First-principles data

Calculations on YBiS (P4/nmm) with rev-vdW-DF2 yield a unit cell volume (6 atoms) of 155.6 Å³.

With HISS, we obtain for D022 NbAl3 (I4/mmm) a cell volume V of 124.8 Å³, a number of formula units Z of 2 and a volume per atom of 15.60 Å³.

With SevenNet-l3i5+D3(BJ) (machine-learned potential), we obtain for ScLuSe<sub>2</sub>BrCl (Pmm2, orthorhombic) a cell volume (6 atoms) of 159.3 Å³.

Calculations on Sc<sub>4</sub>Se<sub>3</sub>SCl<sub>4</sub> (Cmm2, orthorhombic) with r2SCAN+D4 yield a unit cell volume of 587.8 Å³ and a number of atoms in the cell of 24.

Calculations on B4AlNP4 (R3m) with r2SCAN yield a conventional cell volume (hexagonal axes) of 347.3 Å³, a number of atoms in the cell of 30 and a volume per atom of 11.58 Å³.

Calculations on MgSe (P6<sub>3</sub>/mmc, hexagonal) with r2SCAN+rVV10 yield a unit cell volume of 243.7 Å³, a number of atoms in the cell of 12 and a volume per atom of 20.31 Å³.

Calculations on zinc-blende BiGa with PET-MAD-S 1.6 (machine-learned potential) yield a unit cell volume (Z = 4) of 256.9 Å³ and a volume per atom of 32.11 Å³.

Calculations on CuBaSeF (P4/nmm, tetragonal) with PBEsol yield a unit cell volume of 157.1 Å³ and a number of atoms in the cell of 8.